Calculated properties

At the r2SCAN level, LiYPdSn (F4̄3m, No. 216) shows a volume of the conventional unit cell of 302.8 Å³ and a number of formula units Z of 4.